Calculated properties

We ran r2SCAN+rVV10 on Cs2DyTmSe4 (P2/m) and found that its formation enthalpy is -2.0 eV atom⁻¹.
When ZrRh2Cu (No. 123) is calculated with DFT (r2SCAN), the colour parameter L* is 81, the CIELAB a* (+ red, − green) is -3, the CIELAB b* (+ yellow, − blue) is -3 and the colour coordinate C* (CIELAB) is 4.
When Y6IrS5 (No. 12) is calculated with DFT (r2SCAN), the 46 component of the elastic stiffness tensor in Voigt notation is 13.0 GPa.
We ran DFT (r2SCAN) on Sr12Ag6Al (Im-3) and found that its real part of the dielectric constant at a wavelength of 633 nm is -6.3 and its imaginary part of the dielectric function at 633 nm is 11.
We ran DFT (r2SCAN) on PrAuSn (No. 194) and found that its g(EF) is 0.35 per eV per atom.
When the (10-10) surface plane of Ba2SrAu6 (No. 191) (14.3 Å slab) is calculated with DFT (r2SCAN), the D(E) averaged from about 0.2 eV below to about 0.2 eV above EF is 0.247 states/eV per atom.
We ran DFT (PBEsol) on CsRbBi2S4 (C2) (remark: without LO-TO splitting) and found that its top zone-centre optical mode is 297 cm-1.
When KRhTe2 (No. 166) is calculated with PET-MAD-S 1.6 (machine-learned potential), the average volume per atom is 28 Å3/atom.
When Ca4InGeN2 (No. 38) is calculated with DFT (r2SCAN), the Vzz(In) is 7.93 ×10²¹ V/m², the indium electric field gradient (EFG) asymmetry parameter is 0.18, the unsigned quadrupole coupling constant (QCC) of In is 148 MHz, the highest NQR transition frequency for In is 24.6 MHz, the Vzz(Ge) is 11.1 ×10²¹ V/m² and the germanium electric field gradient (EFG) asymmetry parameter is 0.02.
We ran DFT (r2SCAN) on beta-alane and found that its energy separation ΔE to the next valence band is 0.00 eV.
We ran r2SCAN+D3(BJ)-ATM on C8H10FNO (No. 2) (remark: doubtful) and found that its directional harmonic mean hole mass ⟨1/mh*⟩⁻¹ is 4.763 m_0.
We ran r2SCAN+rVV10 on Fm-3m Ar(100) on P21/m V2O5(001), fit 2 and found that its separation work is 0.0827 J m⁻², its shortest nearest-neighbour distance across the interface is 3.37 angstrom and its dipole-induced potential shift at the interface is -0.0639 eV.